Simulation summary

HSE06 + spin-orbit coupling run on InAlAs (In fraction 0.625)/Al0.3125Ga0.6875As0.5Sb0.5, pseudomorphic on InP(001) finished: electron barrier from the first layer into the second = 0.412 eV, hole barrier from the first layer into the second = -0.410 eV, computed first layer's gap = 1.149 eV, computed second layer's gap = 1.151 eV